Computed values

Ag3Ga3W2O12 (space group Ia-3d) | r2SCAN | volume of the conventional unit cell (Z = 8): 1998 Å³ | volume per atom: 12.49 Å³
Na3AuTe2 (space group Ibam) | r2SCAN+rVV10 | conventional cell volume (Z = 4): 736.6 Å³ | volume per atom: 30.69 Å³
Br5 Cs2 I1 K4 (space group Cmmm) | PBEsol | conventional cell volume: 1001 Å³ | number of formula units Z: 2
NdFeO3 (space group Pnma) | PBE+D3 | unit cell volume (20 atoms): 238.2 Å³
iron sesquioxide (space group R3̄c) | PBEsol | volume of the conventional unit cell (hexagonal axes): 254.0 Å³ | number of atoms in the cell: 30
fcc metallic rhodium | r2SCAN | unit cell volume: 55.07 Å³ | number of atoms in the cell: 4
Al1 As1 Ga1 In2 P3 (space group Cm) | GFN1-xTB (tight binding) | unit cell volume: 382.2 Å³ | number of atoms in the cell: 16
rock-salt YS (space group Fm-3m) | PBE | cell volume (8 atoms): 168.4 Å³
Be2 Cr1 F2 O4 (space group P31m) | r2SCAN+rVV10 | cell volume: 88.02 Å³ | number of formula units Z: 1
As1 Br3 Rb4 (space group P2₁) | r2SCAN+rVV10 | unit cell volume (64 atoms): 2464 Å³
zinc pyroarsenate (space group C2/m) | r2SCAN | unit cell volume (Z = 2): 261.6 Å³ | volume per atom: 11.89 Å³
MnTa3N4 (space group P2/c) | r2SCAN | cell volume V (Z = 4): 340.2 Å³
Ge2N2O (space group Cmc21) | PBE | unit cell volume (Z = 4): 287.5 Å³ | volume per atom: 14.38 Å³
Al1 Na1 S2 (space group I4̄2d) | r2SCAN+rVV10 | cell volume V: 351.8 Å³ | number of formula units Z: 4
N4 Ti4 Zr1 (space group I4/m) | SevenNet-l3i5 (machine-learned potential) | unit cell volume (18 atoms): 200.7 Å³
Te4 V1 Zr2 (space group P1̄) | PBEsol | unit cell volume: 172.6 Å³ | number of formula units Z: 1